Simulation summary

Compound	Symmetry	Functional	off-diagonal share of the lattice thermal conductivity at room temperature in an HSE06 BTE calculation [%]	Ratio of largest to smallest principal lattice thermal conductivity at room temperature from the phonon Boltzmann equation at the HSE06 level	Phonon thermal conductivity κ_ph in the direction where it is lowest, from the Boltzmann equation with HSE06 at room temperature [W m-1 K-1]	Mean relative phonon linewidth at room temperature (HSE06) [%]	κ_l,avg (HSE06, T = 300 K) [W m-1 K-1]
InGa2AlO6	C2/c, monoclinic	Boltzmann equation in the hybrid HSE06	3.00	1.61	9.82	1.2	12.35